compound	symmetry	method	remark	result
CuGeF6	R-3, #148	DFT-PBEsol	another spin order may be lower	total magnetic moment per formula unit 1.00 μB
Fe2AlB2	I4_1/amd, #141	DFT-r2SCAN	-	net moment 3.0 μB/formula unit
Hf2O3Se	P21/c	DFT-r2SCAN	-	total magnetic moment per formula unit 0.00 μB
TlIrS2	R-3m, #166	r²SCAN+rVV10	-	total spin moment 0.00 μB/formula unit
caesium zirconate	Cmcm, #63	r²SCAN+rVV10	-	total magnetic moment 0.00 μB per formula unit
Li2In3Bi3	R3m, #160	DFT-r2SCAN	-	magnetic moment 0.00 μB/formula unit
TaW2ReB2	Fmm2	DFT-r2SCAN	-	magnetic moment per formula unit 0.00 μB
KYTe2	R-3m, #166	DFT-r2SCAN	-	magnetic moment per formula unit 0.00 μB